Task: estimate the r2SCAN+rVV10 result for non-crystalline ZrO2-TiO2 (36 mol% TiO2, balance ZrO2) (remark: a learned potential made the glass).
Answer: Born effective charge averaged over O atoms -2.62 e, Born effective charge averaged over Ti atoms 4.99 e and Born effective charge averaged over Zr atoms 5.37 e

Q: What does r2SCAN+rVV10 give for non-crystalline HfO2-La2O3-SiO2-Al2O3 (16.3 mol% SiO2, 13.4 mol% La2O3 and 2.9 mol% Al2O3, balance HfO2) (remark: a learned potential made the glass)?
A: The Born effective charge averaged over Al atoms is 2.93 e, the Born effective charge averaged over Hf atoms is 4.80 e, the Born effective charge averaged over La atoms is 4.23 e, the Born effective charge averaged over O atoms is -2.35 e and the Born effective charge averaged over Si atoms is 3.36 e.

Task: estimate the r2SCAN+rVV10 result for non-crystalline La2O3-SiO2-HfO2-Al2O3 (34.8 mol% SiO2, 13.6 mol% HfO2 and 4.5 mol% Al2O3, balance La2O3) (remark: a learned potential made the glass).
Answer: Born effective charge averaged over Al atoms 2.69 e, Born effective charge averaged over Hf atoms 4.58 e, Born effective charge averaged over La atoms 4.07 e, Born effective charge averaged over O atoms -2.29 e and Born effective charge averaged over Si atoms 3.17 e

Task: estimate the r2SCAN+rVV10 result for non-crystalline Hf0.83Al0.17O1.77N0.09 (remark: a learned potential made the glass).
Answer: Born effective charge averaged over Al atoms 3.06 e, Born effective charge averaged over Hf atoms 4.94 e, Born effective charge averaged over N atoms -2.97 e and Born effective charge averaged over O atoms -2.45 e

Q: What does r2SCAN+rVV10 give for amorphous As20S40Se40 (remark: a learned potential made the glass)?
A: The Born effective charge averaged over As atoms is 1.66 e, the Born effective charge averaged over S atoms is -0.54 e and the Born effective charge averaged over Se atoms is -0.27 e.

Task: estimate the r2SCAN+rVV10 result for non-crystalline In0.91Sn0.09O1.545 (remark: a learned potential made the glass).
Answer: Born effective charge averaged over In atoms 3.27 e, Born effective charge averaged over O atoms -2.16 e and Born effective charge averaged over Sn atoms 4.01 e

Task: estimate the r2SCAN+rVV10 result for non-crystalline Te40As37Se23 (remark: a learned potential made the glass).
Answer: Born effective charge averaged over As atoms 1.26 e, Born effective charge averaged over Se atoms -1.45 e and Born effective charge averaged over Te atoms -0.35 e